Within DFT (PBEsol), Al₅P₃AsSb in R3m, no. 160 is found to have a unit cell volume (hexagonal axes, 30 atoms) of 674.7 Å³.
Within r2SCAN meta-GGA, Cu₂ZnSnTe₂Se₂ in C2, no. 5 is found to have a volume of the conventional unit cell of 413.3 Å³, a number of formula units Z of 2 and a volume per atom of 25.83 Å³.
Within DFT (PBEsol), Al₈P₇As in Cm, no. 8 is found to have a conventional cell volume of 682.9 Å³ and a number of formula units Z of 2.
Ca2ScNbO6 in P4/mmm was studied in DFT (PBEsol), where its unit cell volume (Z = 1) equals 127.2 Å³ and its volume per atom equals 12.72 Å³.
CoNi2Cu2 in I4mm was studied in DFT (PBEsol), where its volume of the unit cell (Z = 2) equals 107.3 Å³ and its volume per atom equals 10.73 Å³.
Within GFN1-xTB (tight binding), CSi₃ in P4̄m2, no. 115 is found to have a unit-cell volume of 128.0 Å³ and a number of atoms in the cell of 8.
LaAlF₆ (lanthanum aluminum fluoride) in Fm3̄m, no. 225 was studied in PBEsol+SOC, where its unit cell volume equals 563.1 Å³ and its number of formula units Z equals 4.
MgHf₃N (magnesium hafnium nitride) in Cmcm, no. 63 was studied in r2SCAN meta-GGA, where its unit cell volume (20 atoms) equals 355.2 Å³.
Within rVV10, VS₂ (vanadium disulfide) in P6₃mc, no. 186 (remark: not the ground state; doubtful) is found to have a cell volume V (6 atoms) of 106.4 Å³.
Within r2SCAN+D3(BJ), HfTaS₂Se₂ in P2/m, no. 10 is found to have a volume of the unit cell (Z = 1) of 132.3 Å³.
Within DFT (PBEsol), Sc₃Se₂O₂ in C2/m, no. 12 is found to have a cell volume V of 225.5 Å³ and a number of atoms in the cell of 14.
GaAlP₂ (gallium aluminum phosphide) in P4̄m2, no. 115 was studied in MS2, where its unit cell volume equals 82.46 Å³ and its number of formula units Z equals 1.